crystal & space group & functional & remark & total magnetic moment [μB per formula unit] \\
\hline
Rb2Li2SrF7 & C2/m & DFT-r2SCAN & - & 1.00 \\
Mn2CoPdGe2 & P-6m2 & DFT-PBEsol & another spin order may be lower & 6.04 \\
IrCo & R-3m & DFT-r2SCAN & - & 0.00 \\
La2NbO4 & Cm & DFT-r2SCAN & the magnetic order is undecided & 0.16 \\